Task: estimate the r2SCAN+rVV10 result for amorphous HfAlLaO$_{x}$ (Hf:Al:La = 62:27:11) (remark: a learned potential made the glass).
Answer: isochoric specific heat capacity from harmonic phonons at 100 K 0.129 J/(g K), isochoric specific heat capacity from harmonic phonons at 150 K 0.195 J/(g K), isochoric specific heat capacity from harmonic phonons at 200 K 0.248 J/(g K), isochoric specific heat capacity from harmonic phonons at 250 K 0.289 J/(g K), isochoric specific heat capacity from harmonic phonons at room temperature 0.320 J/(g K) and isochoric specific heat capacity from harmonic phonons at 400 K 0.359 J/(g K)